Crystal; Symmetry; Functional; Elastic constant C13 [GPa]; Elastic constant C33 [GPa]; Elastic constant C44 [GPa]; Voigt-Reuss-Hill Poisson ratio ν_VRH; v_L (polycrystal) [km/s]; Transverse elastic wave velocity in the polycrystal [km/s]
CaYPS; R3m, no. 160; DFT (PBEsol); 43.34; 120.3; 56.29; 0.218; 6.209; 3.727
InGeO3; P-31m; DFT (PBEsol); 67.46; 138.5; 30.16; 0.322; 5.561; 2.850
intermetallic Ti2MoGa; P4/mmm, no. 123; r2SCAN meta-GGA; 101.2; 229.6; 54.39; 0.322; 5.806; 2.973
sodium iridium telluride NaIrTe2; P-3m1, no. 164; SG4; 32.07; 46.93; 22.02; 0.268; 3.316; 1.867